Computed values

We ran DFT (LDA) on GaPb3 in Fm-3m and found that its unit-cell volume is 428.1 Å³ and its number of formula units Z is 4.

When Cd2N3Ta in C2/m is calculated with DFT-r2SCAN, the unit-cell volume (24 atoms) is 301.9 Å³.

We ran rev-vdW-DF2 on alpha-titanium tribromide and found that its unit-cell volume (hexagonal axes, Z = 6) is 643.4 Å³.

We ran MACE-MPA-0 (machine-learned potential) on Eu3SnSeTe3 in R3m and found that its unit-cell volume (hexagonal axes, Z = 3) is 801.1 Å³.

When CdHgTe6Zn4 in P3m1 is calculated with DFT-r2SCAN, the unit-cell volume (12 atoms) is 369.5 Å³ and the volume per atom is 30.79 Å³.

When wurtzite magnesium selenide is calculated with DFT-PBEsol, the unit-cell volume (4 atoms) is 104.6 Å³.

When C8H20AuF6N4P in C2/m is calculated with rVV10, the unit-cell volume is 729.4 Å³ and the number of formula units Z is 2.

We ran DFT-PBEsol on zirconium monosilicide in Cmcm and found that its unit-cell volume (Z = 4) is 160.6 Å³.

When AuMn2Ni4Si in R-3m is calculated with DFT-PBEsol, the unit-cell volume (hexagonal axes, 24 atoms) is 284.6 Å³ and the volume per atom is 11.86 Å³.

We ran DFT-PBEsol on PdPt3Si3SnTi4 in R3m and found that its unit-cell volume (hexagonal axes, 36 atoms) is 621.4 Å³ and its volume per atom is 17.26 Å³.

We ran r2SCAN+U on Fe3O5 in P-1 and found that its unit-cell volume (16 atoms) is 164.6 Å³.

We ran r2SCAN+U on FeO14P4V in P1 and found that its unit-cell volume (Z = 1) is 255.8 Å³ and its volume per atom is 12.79 Å³.